Computed values

formula; symmetry; theory; remark; bulk modulus B0 [GPa]
H6FeO3F3; R3m; PET-OMat-S (machine-learned potential); "not the ground state; doubtful: it relaxed to a cell whose proportions differ from the given one's by over 8%"; 32
Mn3Nb2Ge; R-3m; PET-OMat-S (machine-learned potential); -; 154
HfSc3C3; Pm-3m; r2SCAN+rVV10; -; 164
TiSnO4; I41md; r2SCAN; -; 219
Mo3V3Si2; Pmm2; r2SCAN; -; 239
Rh4NiIrAl6; I4/mmm; PBEsol; -; 210
CuHf; P4/nmm; r2SCAN; -; 136
InRh3Ca2; R-3m; r2SCAN; -; 110